## LaCoSn5 [P4/mmm]
DFT (r2SCAN) results
electronic density of states N(E_F) with SO coupling: 0.41 per eV per atom

## Sc5Ga2Te [I4/mcm, #140]
DFT (r2SCAN) results
number of 3d electrons per scandium atom in filled states: 1.9
centroid of the occupied Sc 3d PDOS (E_F = 0): -1.44 eV
number of 4s electrons per gallium atom in filled states: 1.2
centroid of the occupied Ga 4s PDOS (E_F = 0): -6.48 eV
number of 4p electrons per gallium atom in filled states: 2.8
centroid of the occupied Ga 4p PDOS (E_F = 0): -1.97 eV

## half-Heusler LiCdAs [F-43m], (110) surface, ending in LiCdAs over LiCdAs
DFT (r2SCAN) results
surface formation energy: 0.6 J/m^2

## Cr6PdPtN2 [Fm-3m, #225], sheared by +4.5% between the [001] and [110] axes
DFT (PBEsol) results
remark: doubtful: two programs disagree under PBEsol
mean density of states in a window of roughly ±0.2 eV centred on E_F: 1.039 states/eV per atom
highest spin magnetic moment among all atomic sites: 1.274 μB
E_strained − E_unstrained: -8.639 meV per atom